DFT results

formula & symmetry & functional & result \\
\hline
Tl2GaVCl6 & P-1 & r2SCAN+U+rVV10 shifted to the HSE06 gap & refractive index at 589 nm for light polarized at 37° to b 2.20; refractive index at 589 nm for light polarized at 54° to b 2.40; refractive index n at 26° from [100] (λ = 589 nm) 2.48 \\
FrTlBr2 & R-3m, No. 166 & r2SCAN+rVV10 shifted to the HSE06 gap & index of refraction at 589 nm for light polarized perpendicular to the c-axis 1.94; index of refraction for c-polarized light (589 nm) 1.92 \\
Ba4Sr2Y3Sb3O18 & P1, No. 1 & r2SCAN shifted to the HSE06 gap & refractive index n at 40° from [100] (λ = 589 nm) 1.94; refractive index at 589 nm for light polarized at 39° to b 1.94; refractive index n at 51° from [100] (λ = 589 nm) 1.95 \\
CsUPuO6 & Imma, No. 74 & r2SCAN shifted to the HSE06 gap & index of refraction for a-polarized light (589 nm) 2.33; b-axis refractive index at 589 nm 2.10; index of refraction for c-polarized light (589 nm) 2.16 \\
C2H6N6 & P21/c, No. 14 & r2SCAN+rVV10 shifted to the HSE06 gap & principal refractive index at 589 nm (axis close to the bc-plane normal) 1.58; b-axis refractive index at 589 nm 1.79; n(589 nm) at 5° from c 1.81 \\
Na2PtH2F8 & C2/m, No. 12 & r2SCAN shifted to the HSE06 gap & b-axis refractive index at 589 nm 1.53; refractive index n at 40° from [100] (λ = 589 nm) 1.53; n(589 nm) at 16° from c 1.55 \\
ZrTeSe4 & C2/m, No. 12 & r2SCAN+rVV10 shifted to the HSE06 gap & n(589 nm) at 9° from c 4.39; principal refractive index at 589 nm (axis close to the bc-plane normal) 3.97; b-axis refractive index at 589 nm 5.43 \\
C2H12ClNNa2O8P2 & P21/m & r2SCAN+rVV10 shifted to the HSE06 gap & b-axis refractive index at 589 nm 1.55; refractive index n at 15° from [100] (λ = 589 nm) 1.57; n(589 nm) at 30° from c 1.59 \\
Ge7Si25 & P1 & r2SCAN shifted to the HSE06 gap & n(589 nm) at 23° from c 3.88; refractive index at 589 nm for light polarized at 19° to b 3.88; refractive index n at 18° from [100] (λ = 589 nm) 3.89 \\
ZnRe2O8 & P-3m1, No. 164 & r2SCAN+rVV10 shifted to the HSE06 gap & index of refraction at 589 nm for light polarized perpendicular to the c-axis 1.98; index of refraction for c-polarized light (589 nm) 1.99 \\
Ba2CeCu2S5 & C2/m, No. 12 & r2SCAN shifted to the HSE06 gap & refractive index n at 3° from [100] (λ = 589 nm) 2.59; refractive index n for 589 nm light polarised almost normal to the a–b plane 3.23; b-axis refractive index at 589 nm 3.19 \\
LiAgPuF6 & P-31c, No. 163 & r2SCAN shifted to the HSE06 gap & index of refraction at 589 nm for light polarized perpendicular to the c-axis 1.65; index of refraction for c-polarized light (589 nm) 1.61 \\
Cs2RbAgCl4 & Cmcm, No. 63 & r2SCAN+rVV10 shifted to the HSE06 gap & index of refraction for a-polarized light (589 nm) 1.67; b-axis refractive index at 589 nm 1.65; index of refraction for c-polarized light (589 nm) 1.64 \\
U3O8(OH)2 & P-1, No. 2 & r2SCAN shifted to the HSE06 gap & refractive index at 589 nm for light polarized at 25° to b 1.97; refractive index n at 50° from [100] (λ = 589 nm) 2.01; refractive index n at 40° from [100] (λ = 589 nm) 2.06 \\
K3VBr6 & R-3c, No. 167 & r2SCAN+U+rVV10 shifted to the HSE06 gap & index of refraction at 589 nm for light polarized perpendicular to the c-axis 1.83; index of refraction for c-polarized light (589 nm) 1.82 \\
Na2LaBiSe4 & P2/m & r2SCAN shifted to the HSE06 gap + spin-orbit coupling & n(589 nm) at 9° from c 3.19; principal refractive index at 589 nm (axis close to the bc-plane normal) 3.52; b-axis refractive index at 589 nm 3.77 \\
Rb2WI6 & I4/m & r2SCAN+U+rVV10 shifted to the HSE06 gap & index of refraction at 589 nm for light polarized perpendicular to the c-axis 2.09; index of refraction for c-polarized light (589 nm) 2.25 \\
CaFe2O(BO3)2 & R32 & r2SCAN+U shifted to the HSE06 gap & index of refraction at 589 nm for light polarized perpendicular to the c-axis 1.69; index of refraction for c-polarized light (589 nm) 1.80 \\
TlMnVBr6 & C2, No. 5 & r2SCAN+U+rVV10 shifted to the HSE06 gap & refractive index n at 33° from [100] (λ = 589 nm) 2.06; n(589 nm) at 32° from c 2.15; b-axis refractive index at 589 nm 2.24 \\
Cs4AgI2Cl & P2/m & r2SCAN+rVV10 shifted to the HSE06 gap & refractive index n at 13° from [100] (λ = 589 nm) 1.95; n(589 nm) at 32° from c 1.96; b-axis refractive index at 589 nm 2.01 \\
Na4Cr3VSe8 & R-3m, No. 166 & r2SCAN shifted to the HSE06 gap & index of refraction at 589 nm for light polarized perpendicular to the c-axis 3.13; index of refraction for c-polarized light (589 nm) 2.80 \\
FrTl5F6 & C2/m, No. 12 & r2SCAN shifted to the HSE06 gap & n(589 nm) at 44° from c 1.97; refractive index n at 27° from [100] (λ = 589 nm) 1.99; b-axis refractive index at 589 nm 2.00 \\
Sc4Hf3O12 & P-1 & r2SCAN shifted to the HSE06 gap & refractive index n at 60° from [100] (λ = 589 nm) 2.04; refractive index n at 30° from [100] (λ = 589 nm) 2.07; n(589 nm) at 37° from c 2.08 \\
SrCe(PO4)2 & C2/m, No. 12 & r2SCAN shifted to the HSE06 gap & b-axis refractive index at 589 nm 1.83; refractive index n at 21° from [100] (λ = 589 nm) 1.85; n(589 nm) at 23° from c 1.90 \\